Ni1 O9 P3 Tl1 (space group R3) / r2SCAN+U / other spins edge below the valence band top: 0.00 eV / other spins edge above the conduction band bottom: 0.75 eV
RbCrGeSe3 (space group P21/m) / r2SCAN+rVV10 / other spins edge below the valence band top: 0.14 eV / other spins edge above the conduction band bottom: 0.49 eV
B5 Cl1 Eu2 O9 (space group Pnn2) / DFT-r2SCAN / other spins edge below the valence band top: 4.76 eV / other spins edge above the conduction band bottom: 0.30 eV